Zn3WN4 in No. 121 / PBEsol / c33 218.1 GPa / c44 80.63 GPa / Voigt-Reuss-Hill Poisson ratio ν_VRH 0.329 / vL (polycrystal) 5.732 km s⁻¹ / shear sound speed (polycrystalline) 2.892 km s⁻¹ / Debye characteristic temperature from elastic data 421.7 K
TaTi3Bi2P2 in No. 156 / LDA / c33 198.4 GPa / c44 116.0 GPa / Voigt-Reuss-Hill Poisson ratio ν_VRH 0.255 / vL (polycrystal) 4.986 km s⁻¹ / shear sound speed (polycrystalline) 2.859 km s⁻¹ / Debye characteristic temperature from elastic data 361.0 K
Ti2HfVGe2 in No. 115 / PBEsol / c33 301.3 GPa / c44 69.15 GPa / Voigt-Reuss-Hill Poisson ratio ν_VRH 0.372
antifluorite sodium monosulfide / OFR2 / c33 61.4 GPa / c44 19.1 GPa / c66 19.1 GPa [lab value: C44 = 21.3 GPa (antifluorite)]
YMoC2 in No. 194 / PBEsol / c33 402.5 GPa / c44 134.8 GPa / Voigt-Reuss-Hill Poisson ratio ν_VRH 0.265 / vL (polycrystal) 7.563 km s⁻¹ / shear sound speed (polycrystalline) 4.277 km s⁻¹ / Debye characteristic temperature from elastic data 615.1 K
Cs2ZnCl2Br2 in No. 139 / WC / c33 25.49 GPa / c44 2.36 GPa / Voigt-Reuss-Hill Poisson ratio ν_VRH 0.319 / vL (polycrystal) 2.517 km s⁻¹ / shear sound speed (polycrystalline) 1.299 km s⁻¹ / Debye characteristic temperature from elastic data 135.7 K
Mo4IrRhNi2 in No. 123 / HSE06 / c33 447.3 GPa / c44 159.7 GPa / Voigt-Reuss-Hill Poisson ratio ν_VRH 0.308 / vL (polycrystal) 6.206 km s⁻¹ / shear sound speed (polycrystalline) 3.270 km s⁻¹ / Debye characteristic temperature from elastic data 456.0 K
SrPt3In2 in No. 191 / HSE06 / c33 270.0 GPa / c44 51.07 GPa / Voigt-Reuss-Hill Poisson ratio ν_VRH 0.286 / vL (polycrystal) 4.018 km s⁻¹ / shear sound speed (polycrystalline) 2.200 km s⁻¹ / Debye characteristic temperature from elastic data 264.8 K
B1 calcium monotelluride / AM05 / c33 86.8 GPa / c44 18.6 GPa / c66 18.6 GPa
Mg4Bi2N in No. 139 / PBEsol / c33 101.3 GPa / c44 6.73 GPa / Voigt-Reuss-Hill Poisson ratio ν_VRH 0.367 / vL (polycrystal) 3.657 km s⁻¹ / shear sound speed (polycrystalline) 1.676 km s⁻¹ / Debye characteristic temperature from elastic data 206.6 K
ω-tungsten diboride / BEEF-vdW / c33 679 GPa / c44 222 GPa / c66 225 GPa
Y3Ga5O12 in Ia-3d / vdW-DF2 / c33 234 GPa / c44 80.9 GPa / c66 80.9 GPa [lab value: C44 = 95.5 GPa (garnet, single crystal, 300 K)]
TaV5C4 in No. 83 / PBEsol / c33 495.1 GPa / c44 163.4 GPa / Voigt-Reuss-Hill Poisson ratio ν_VRH 0.267 / vL (polycrystal) 7.915 km s⁻¹ / shear sound speed (polycrystalline) 4.462 km s⁻¹ / Debye characteristic temperature from elastic data 695.4 K
Mg3Al2O6 in No. 160 / PBEsol / c33 278.4 GPa / c44 51.39 GPa / Voigt-Reuss-Hill Poisson ratio ν_VRH 0.346 / vL (polycrystal) 8.496 km s⁻¹ / shear sound speed (polycrystalline) 4.118 km s⁻¹ / Debye characteristic temperature from elastic data 628.9 K
La3ZnN3 in No. 123 / PBEsol / c33 204.9 GPa / c44 58.38 GPa / Voigt-Reuss-Hill Poisson ratio ν_VRH 0.268 / vL (polycrystal) 5.334 km s⁻¹ / shear sound speed (polycrystalline) 3.001 km s⁻¹ / Debye characteristic temperature from elastic data 382.1 K
Ta2V3Rh in No. 166 / HSE06 / c33 415.0 GPa / c44 78.40 GPa / Voigt-Reuss-Hill Poisson ratio ν_VRH 0.343 / vL (polycrystal) 5.553 km s⁻¹ / shear sound speed (polycrystalline) 2.717 km s⁻¹ / Debye characteristic temperature from elastic data 369.9 K